Compound & Symmetry & Case & Functional & Result \\
\hline
monoclinic ordered Hf0.5Zr0.5Se0.5S2.5 & Pm, monoclinic & 600 K & r2SCAN+rVV10 & phonon thermal conductivity 4.2 W m-1 K-1; isotopically pure lattice thermal conductivity 4.2 W m-1 K-1; lattice thermal conductivity at a crystallite size of 100 nm 2.9 W m-1 K-1; thermal diffusivity due to phonons 2.2 mm²/s; volumetric heat capacity at constant volume 1.89 MJ/(m³ K); heat-capacity-weighted anharmonic phonon linewidth as a percentage of frequency 3.2 \\
monoclinic Rb-Tl-Bi compound Rb2TlBi & P2_1/m, monoclinic & 300 K & r2SCAN+rVV10 & lattice thermal conductivity κL in the a direction 0.45 W m-1 K-1; κph ∥ b 0.84 W m-1 K-1; κph ∥ c 0.45 W m-1 K-1 \\